First-principles data

Crystal, Symmetry, Method, Result
NaCo(SO4)F·2H2O, "P2_1/m, #11", r²SCAN+U, Na-projected ⟨ωph⟩ 163 cm-1; Co-projected ⟨ωph⟩ 210 cm-1; H-projected ⟨ωph⟩ 1709 cm-1; S-projected ⟨ωph⟩ 674 cm-1; O-projected ⟨ωph⟩ 474 cm-1; F-projected ⟨ωph⟩ 284 cm-1
CaPdSi, P21/c, r2SCAN, Ca-projected ⟨ωph⟩ 173 cm-1; Pd-projected ⟨ωph⟩ 119 cm-1; Si-projected ⟨ωph⟩ 262 cm-1